Calculated properties

Calculations on Ba2Bi2O5 (space group P21/c, No. 14) with DFT (r2SCAN) yield an elastic constant C11 of 96.5 GPa, an elastic constant C12 of 40.1 GPa, an elastic constant C13 of 9.3 GPa, an elastic constant C22 of 129 GPa, an elastic constant C23 of 46.4 GPa and an elastic constant C33 of 65.4 GPa.

Calculations on Y4AgIn (space group P4/mmm) with DFT (r2SCAN) yield an elastic constant C11 of 90.5 GPa, an elastic constant C12 of 30.4 GPa, an elastic constant C13 of 46.5 GPa, an elastic constant C33 of 66.3 GPa, an elastic constant C44 of 42.2 GPa and an elastic constant C66 of 30.2 GPa.